Q: What does r2SCAN with HSE06 band edges give for Zn on Mg's site in MgZn7O8 in Cm (in the growth that favours it most)?
A: The formation energy (EF = Eg/2) is -0.10 eV.

Task: estimate the r2SCAN+rVV10 with HSE06 band edges result for F on the Se site in InAgP2Se6 in #163 (in the growth that favours it most).
Answer: formation energy (EF = Eg/2) 1.03 eV

Q: What does r2SCAN+rVV10 give for La4SnP2 in Cmcm?
A: The tin 5p band centre (filled states only, Fermi level at zero) is -1.32 eV, the 3p orbital population per P atom (occupied states) is 3.8 and the phosphorus 3p band centre (filled states only, Fermi level at zero) is -2.58 eV.

Q: What does DFT-r2SCAN give for IrPb2F8 in #12?
A: The magnetic moment per atom is 0.09 μB per atom.

Q: What does DFT-HSE06 give for BiAgY4S8 in #160?
A: The computed minimum vertical gap between the valence and conduction bands is 2.95 eV, the computed SOC-corrected band gap is 2.55 eV and the computed spin-orbit-corrected direct band-gap energy is 2.60 eV.

Q: What does r2SCAN+rVV10 give for Np3UK4S8 in #166?
A: The 5f orbital population per Np atom (occupied states) is 4.2, the neptunium 5f band centre (filled states only, Fermi level at zero) is -1.18 eV, the 3p orbital population per S atom (occupied states) is 4.8 and the sulfur 3p band centre (filled states only, Fermi level at zero) is -3.83 eV.

Q: What does DFT-HSE06 give for the neutral At self-interstitial in CoRaO6At in #149 (27-atom cell, from the pure elements) (remark: doubtful: it includes the strain energy of another functional's geometry)?
A: The formation enthalpy is 4.58 eV.

Q: What does r2SCAN shifted to the HSE06 gap + spin-orbit coupling give for PbUSn2S6 in R3?
A: The refractive index in the long-wavelength limit is 3.35, the optical permittivity ε_opt is 11.2, the real refractive index (589 nm) is 3.39, the long-wavelength Δn is 0.331, the Δn at 589 nm is 0.100 and the direct absorption edge (α = 1 μm⁻¹) is 1.36 eV.

Q: What does r2SCAN+rVV10 give for CdMg3Te4 in #115?
A: The vibrational Helmholtz energy A_vib at 50 K is 26 meV/atom, the vibrational Helmholtz energy A_vib at 100 K is 19 meV/atom, the vibrational Helmholtz energy A_vib at 200 K is -6 meV/atom, the vibrational Helmholtz energy A_vib at 298 K is -43 meV/atom, the vibrational Helmholtz energy A_vib at 600 K is -198 meV/atom and the vibrational Helmholtz energy A_vib at 1000 K is -464 meV/atom.

Task: estimate the r2SCAN+rVV10 result for the Pt4Ge3Sb2Te3 (010) surface in #2.
Answer: surface energy σ 0.97 J/m²

Task: estimate the DFT-r2SCAN result for AuPdMg2 in #123.
Answer: absorptive part ε2 of the interband dielectric function averaged from 800 to 2500 nm 25

Task: estimate the r2SCAN+rVV10 result for PaZn2I8 in #12.
Answer: maximum spin moment within an atomic sphere 1.02 Bohr magnetons

Task: estimate the r2SCAN+rVV10 result for InY2As in #63.
Answer: real relative permittivity (n² − k²) at 633 nm 4.3 and imaginary relative permittivity (2nk) at 633 nm 14

Q: What does r2SCAN+rVV10 with HSE06 band edges give for the Pm-3m HoHg(100)/Pnma Bi2S3(100) interface (remark: this method failed a lab check: a barrier's change between two metals on one substrate; 4f levels left out)?
A: The Schottky barrier to the valence band is 1.86 eV.

Q: What does DFT-r2SCAN give for the SnNi2Ho6 (011) surface in #71 (top layer Ho, then Ni)?
A: The WF is 2.99 eV.

Q: What does DFT-r2SCAN give for the AlIr3Y2 (01-12) surface in #166 (top layer a half layer of IrAl, then Y)?
A: The half the trace of the surface stress tensor (tensile positive) is 2.6 N/m.